DFT results

According to r²SCAN+rVV10 with HSE06 band edges, the cubic ScNiSb (110)/cubic InAs (110) heterointerface has a valence band offset (ScNiSb relative to InAs) of 0.885 eV and a conduction band offset (ScNiSb relative to InAs) of 0.954 eV.
According to r²SCAN+rVV10 with HSE06 band edges, R-3 BiI3(0001) on R-3m Sb2Te3(0001) has a valence band offset (BiI3 relative to Sb2Te3) of -1.89 eV and a conduction band offset (BiI3 relative to Sb2Te3) of -0.104 eV.